First-principles data

Pt3Au (space group R-3m) by r2SCAN -> shear modulus 48 GPa, Young's modulus 136 GPa
orthorhombic La2InSi2 (space group Pbam, No. 55) by r2SCAN -> shear modulus 38.7 GPa, Young's modulus 96.5 GPa, Poisson ratio 0.25, density 5.81 g/cm³, hydrostatic bulk modulus 62.7 GPa, universal anisotropy index 0.69
Tb2Cr2C3 (space group C2/m) by r2SCAN -> shear modulus 74.5 GPa, Young's modulus 193 GPa, Poisson ratio 0.29, density 8.01 g/cm³, hydrostatic bulk modulus 154 GPa, universal anisotropy index 0.69
Ag2CdSnSe4 (space group I-42m) by r²SCAN+rVV10 -> shear modulus 11.3 GPa, Young's modulus 31.6 GPa, Poisson ratio 0.40, density 5.75 g/cm³, hydrostatic bulk modulus 52.8 GPa, universal anisotropy index 1.1; vs experiment: Ag2CdSnSe4 (orthorhombic, Cmc21): density 5.821 g/cm³ (X-ray density)
Ca3PdAl3 (space group C2/m) by r2SCAN -> shear modulus 22.5 GPa, Young's modulus 57.8 GPa, Poisson ratio 0.29, density 2.92 g/cm³, hydrostatic bulk modulus 43.7 GPa, universal anisotropy index 1.4
tetragonal LuNi2B2C (lutetium nickel borocarbide) (space group I4/mmm, No. 139) by r2SCAN -> shear modulus 84 GPa, Young's modulus 221 GPa
orthorhombic RuSbAs (space group Pmn2_1, No. 31) by r2SCAN -> shear modulus 99.9 GPa, Young's modulus 243 GPa, Poisson ratio 0.21, density 8.61 g/cm³, hydrostatic bulk modulus 140 GPa, universal anisotropy index 0.49; vs experiment: RuSbAs (loellingite, Pnnm): density 8.45 g/cm³ (298 K)
trigonal Er2O2(CN2) (space group P-3m1, No. 164) by r2SCAN -> shear modulus 29.2 GPa, Young's modulus 82.0 GPa, Poisson ratio 0.40, density 7.19 g/cm³, hydrostatic bulk modulus 139 GPa, universal anisotropy index 5.9
orthorhombic C16H8S3 (space group Pmn2_1, No. 31) by r²SCAN+rVV10 -> shear modulus 6.4 GPa, Young's modulus 16.6 GPa, Poisson ratio 0.30, density 1.66 g/cm³, hydrostatic bulk modulus 12.6 GPa, universal anisotropy index 3.2
hexagonal Cr3GaC2 (space group P6_3/mmc, No. 194) by PBEsol -> shear modulus 112 GPa, Young's modulus 284 GPa
orthorhombic NaPd2AuSi2 (space group Imma, No. 74) by r2SCAN -> shear modulus 42 GPa, Young's modulus 112 GPa
tetragonal MgS (magnesium monosulfide) (space group P4_2/mnm, No. 136) by r2SCAN -> shear modulus 12 GPa, Young's modulus 34 GPa
trigonal MnSi2B2O8 (space group P-3, No. 147) by r²SCAN+U -> shear modulus 74 GPa, Young's modulus 192 GPa
trigonal Mg2Ag3In (space group P-3m1, No. 164) by r2SCAN -> shear modulus 29 GPa, Young's modulus 78 GPa
Ca2Pt4Zn3 (space group Cmce) by r2SCAN -> shear modulus 41 GPa, Young's modulus 110 GPa
β-gallium oxide hydroxide (space group Pmn2_1, No. 31) by r2SCAN -> shear modulus 101 GPa, Young's modulus 249 GPa
orthorhombic SrPdIn (space group Pnma, No. 62) by r2SCAN -> shear modulus 23.3 GPa, Young's modulus 61.6 GPa, Poisson ratio 0.32, density 6.86 g/cm³, hydrostatic bulk modulus 57.7 GPa, universal anisotropy index 0.42
orthorhombic Sc2VO5 (space group Cmc2_1, No. 36) by r²SCAN+rVV10 -> shear modulus 66 GPa, Young's modulus 176 GPa
tetragonal BaSeO4 (barium selenate) (space group I4_1/a, No. 88) by r2SCAN -> shear modulus 23.9 GPa, Young's modulus 64.0 GPa, Poisson ratio 0.34, density 4.88 g/cm³, hydrostatic bulk modulus 66.2 GPa, universal anisotropy index 1.4
orthorhombic CdZn3O4 (space group Pmn2_1, No. 31) by r2SCAN -> shear modulus 33.3 GPa, Young's modulus 92.3 GPa, Poisson ratio 0.39, density 6.05 g/cm³, hydrostatic bulk modulus 138 GPa, universal anisotropy index 0.08
MnCoSi2 (space group P21) by r2SCAN -> shear modulus 114 GPa, Young's modulus 288 GPa
MgIr2Sn (space group P4/mmm) by r2SCAN -> shear modulus 77.9 GPa, Young's modulus 206 GPa, Poisson ratio 0.32, density 13.9 g/cm³, hydrostatic bulk modulus 191 GPa, universal anisotropy index 1.5
cubic Ta3NbC4 (space group Pm-3m, No. 221) by r2SCAN -> shear modulus 226 GPa, Young's modulus 554 GPa
NaLiLa4Co2O12 (space group P21/c) by r2SCAN -> shear modulus 54 GPa, Young's modulus 139 GPa
rhombohedral Rb3La3PaSe8 (space group R-3m, No. 166) by r²SCAN+rVV10 -> shear modulus 18.5 GPa, Young's modulus 46.4 GPa, Poisson ratio 0.25, density 4.81 g/cm³, hydrostatic bulk modulus 30.6 GPa, universal anisotropy index 0.69
rhombohedral Y3Rh8In (space group R3m, No. 160) by r2SCAN -> shear modulus 62.3 GPa, Young's modulus 166 GPa, Poisson ratio 0.34, density 9.64 g/cm³, hydrostatic bulk modulus 168 GPa, universal anisotropy index 0.21
cubic HfCu2Zn (space group Fm-3m, No. 225) by r2SCAN -> shear modulus 51.1 GPa, Young's modulus 137 GPa, Poisson ratio 0.34, density 10.8 g/cm³, hydrostatic bulk modulus 145 GPa, universal anisotropy index 1.6
monoclinic Sb4Te3Se3 (space group Cm, No. 8) by r²SCAN+rVV10 -> shear modulus 20 GPa, Young's modulus 50 GPa
hexagonal VMoGaC (space group P-6m2, No. 187) by r2SCAN -> shear modulus 123 GPa, Young's modulus 305 GPa, Poisson ratio 0.24, density 7.59 g/cm³, hydrostatic bulk modulus 197 GPa, universal anisotropy index 0.27
trigonal Be6AsP3 (space group P-3m1, No. 164) by r2SCAN -> shear modulus 68 GPa, Young's modulus 163 GPa
Y4Ti3SnO14 (space group R-3m) by r2SCAN -> shear modulus 108 GPa, Young's modulus 274 GPa, Poisson ratio 0.27, density 5.31 g/cm³, hydrostatic bulk modulus 198 GPa, universal anisotropy index 0.06
Ca3IrSi3 (space group Cmcm) by r2SCAN -> shear modulus 50.4 GPa, Young's modulus 125 GPa, Poisson ratio 0.24, density 4.52 g/cm³, hydrostatic bulk modulus 78.6 GPa, universal anisotropy index 0.49